First-principles data

NiPtZn2 (space group Pmmn) by r²SCAN => shortest Pt–Zn bond length 2.57 angstrom, shortest Ni–Zn bond length 2.58 angstrom
Ba8Bi5Se (space group I-4) by r2SCAN+rVV10 => shortest Ba–Se bond length 3.40 angstrom, shortest Ba–Bi bond length 3.50 angstrom